DFT results

1. Sb2(SeO6)(SO4)2 in R-3: r2SCAN+rVV10 unit cell volume (hexagonal axes) 653.8 Å³, number of atoms in the cell 57
2. Na3Ca2NbS6 in C2/m: r2SCAN conventional cell volume (Z = 2) 519.8 Å³
3. Ag7Cu in Fmmm: TM unit-cell volume 517.1 Å³, number of formula units Z 4
4. ordered Mg0.4Zn0.6S0.4Se0.6 in Imm2: HSE06 unit cell volume (20 atoms) 460.0 Å³
5. TeSe3 in Im-3m: LAK conventional cell volume (Z = 2) 206.6 Å³, volume per atom 25.82 Å³
6. double perovskite Pb2FeMoO6: r2SCAN unit-cell volume 502.5 Å³, number of atoms in the cell 40
7. Zr2NiGa in P4/mmm: r2SCAN cell volume (4 atoms) 69.46 Å³
8. RbNbTe2 in P-6m2: PBEsol unit cell volume 113.7 Å³, number of formula units Z 1, volume per atom 28.42 Å³
9. Zn2SnSeS3 in Cm: HSE06 unit cell volume (14 atoms) 327.1 Å³
10. MnVO3(SO4) in P21: r2SCAN+rVV10 cell volume V 249.4 Å³, number of atoms in the cell 20
11. CsRb2Au3As2 in C2/m: PET-MAD-S 1.6 (machine-learned potential) volume of the conventional unit cell 495.8 Å³, number of formula units Z 2, volume per atom 30.99 Å³
12. β-CuBr in P63mc: PBE+D3(BJ) unit-cell volume (4 atoms) 89.84 Å³
13. Mn2GeRuO6 in R3: r2SCAN+U volume of the conventional unit cell (hexagonal axes, 30 atoms) 322.2 Å³, volume per atom 10.74 Å³
14. Ga3AlN3As in P3m1: MACE-MPA-0 (machine-learned potential) unit cell volume (8 atoms) 109.8 Å³
15. SbS2F in P42/mmc: SevenNet-0 (machine-learned potential) unit cell volume (Z = 2) 229.5 Å³, volume per atom 28.69 Å³
16. RbNaTiF6 in P312: r2SCAN unit cell volume 160.1 Å³, number of atoms in the cell 9
17. LaTlSe2 in R-3m: LDA unit cell volume (hexagonal axes, 12 atoms) 356.0 Å³
18. Na2C2 in Cmce: r2SCAN unit-cell volume 285.4 Å³, number of atoms in the cell 16
19. rutile cobalt dioxide: r2SCAN unit cell volume 51.12 Å³, number of formula units Z 2, volume per atom 8.520 Å³
20. ordered InP0.4Sb0.6 in R3m: PBE cell volume V (hexagonal axes, 30 atoms) 969.2 Å³
21. AgSb2Te3 in Immm: r2SCAN+rVV10 volume of the conventional unit cell (Z = 2) 346.1 Å³, volume per atom 28.84 Å³
22. L12 Cu3Au in Pm-3m: EAM (force field) cell volume (Z = 1) 52.11 Å³
23. Zr2Ga3 in Fdd2: r2SCAN unit-cell volume 718.0 Å³, number of formula units Z 8
24. ordered Hf0.5Zr0.5Cl3 in P-31m: PBE+D3(BJ) unit-cell volume 207.4 Å³, number of atoms in the cell 8
25. CuBe3S4 in P-4m2: r2SCANh volume of the conventional unit cell 120.4 Å³, number of formula units Z 1
26. Tl2GeTe3 in Pnma: r2SCAN+rVV10 conventional cell volume (Z = 8) 1552 Å³, volume per atom 32.34 Å³
27. PbLu2Se4 in Pnma: HSE06 cell volume V 755.2 Å³, number of formula units Z 4
28. Fe7Ti3O15 in Cc: r2SCAN+U unit-cell volume (100 atoms) 1040 Å³, volume per atom 10.40 Å³
29. In3GaTe2Se2 in R3m: PET-MAD-S 1.6+D3(BJ) (machine-learned potential) unit-cell volume (hexagonal axes) 741.2 Å³, number of formula units Z 3, volume per atom 30.88 Å³
30. SrCuSb in P63/mmc: PBEsol unit cell volume 151.7 Å³, number of formula units Z 2, volume per atom 25.28 Å³
31. zinc-blende AlP in F-43m: PBE+D3 unit cell volume 164.8 Å³, number of atoms in the cell 8
32. ordered Cd0.4Zn0.6S0.6Se0.4 in R3m: MACE-MPA-0 (machine-learned potential) cell volume (hexagonal axes) 720.1 Å³, number of atoms in the cell 30